DFT results

Calculations on intermetallic BaMgIr (P4/nmm, no. 129) with r2SCAN yield an Im ε_inter at ħω = 0.5 eV of 19, an Im ε_inter at ħω = 0.75 eV of 5.4, an Im ε_inter at ħω = 1 eV of 9.1, an Im ε_inter at ħω = 1.25 eV of 17, an Im ε_inter at ħω = 1.5 eV of 20 and an Im ε_inter at ħω = 2 eV of 20.
Calculations on CuAu2GeSe4 (I-4, no. 82) with r2SCAN yield a Fermi-level DOS including spin-orbit effects of 0.61 per eV per atom.
Calculations on the potassium gallium fluoride K2GaF5 (P4/mmm, no. 123) with SG4 yield a frequency of the lowest Γ-point optical mode (negative values denote imaginary frequencies) of 54.57 cm^-1, an average high-frequency dielectric constant of 1.911, a long-wavelength refractive index n_∞ averaged over polarisation directions of 1.382 and an optical birefringence (extraordinary minus ordinary) of 0.032.
With PET-OMat-S (machine-learned potential), we obtain for CdInAlSe3Te (P1, no. 1) (+1.2% uniaxial strain along [100]) a ΔE vs. the undeformed cell of 0.376 meV/atom and a uniaxial stress (+ tensile, − compressive) of 0.326 GPa.
With r2SCAN+rVV10, we obtain for CsAl7O2N6 (I-4m2, no. 119) a bulk modulus K of 160 GPa.
With HSE06, we obtain for the calcium aluminum gallium oxide CaAlGa3O7 (P1, no. 1) (+2% uniaxial strain along [010], other dimensions held) (remark: without LO-TO splitting) a highest Γ-point phonon frequency of 864 cm^-1.
Calculations on Na2B2S5 (Pnma) with r2SCAN yield an rms vibrational amplitude of sodium along a single axis at T = 0 K of 0.087 Å, an rms vibrational amplitude of boron along a single axis at T = 0 K of 0.068 Å and an rms vibrational amplitude of sulfur along a single axis at T = 0 K of 0.065 Å.
Calculations on monoclinic gallium(III) sulfide (Cc, no. 9) with r2SCAN yield a CBM effective mass of 0.30 m_e.